Calculated properties

KAcCr<sub>2</sub>O<sub>8</sub> (P-3m1); HSE06; calculated electronic band gap 4.29 eV
CoPd3In2Se6 (P-3m1); r2SCAN; DOS at the Fermi level 0.20 per eV per atom
Cu<sub>8</sub>SnGe (P422); WC; density of states within about 0.4 eV of the Fermi energy 0.308 states/eV per atom
Cd4MnTe5 (I-4), neutral Te vacancy; r2SCAN+rVV10; change in net magnetic moment per vacancy 0.00 μ_B